Simulation summary

Na2CdSnS3Se (#8); r2SCAN meta-GGA; unit cell volume 442.4 Å³; number of atoms in the cell 16; volume per atom 27.65 Å³
AgBiP2Se6 (#148); r2SCAN0; unit cell volume (hexagonal axes) 1630 Å³; number of formula units Z 6